Simulation summary

| Compound | Space group | Method | Unscreened free-carrier plasma energy ħω_p [eV] | Smallest principal Drude plasma energy ħω_p [eV] | Energy of the lowest-lying plasmon [eV] | Plasmonic quality factor −ε_1/ε_2 at 633 nm | Fraction of incident sunlight absorbed by an opaque specimen [%] | Light transmittance τ_v of a 10 nm layer [%] |
|---|---|---|---|---|---|---|---|---|
| Ag-Zn-In compound Ag2ZnIn | P4/mmm | r2SCAN | 7.48 | 6.24 | 10.38 | 1.1 | 21 | 15 |
| La-Mg-In compound La6Mg5In | Cmmm | r2SCAN | 2.56 | 2.26 | 10.47 | 0.35 | 40 | 26 |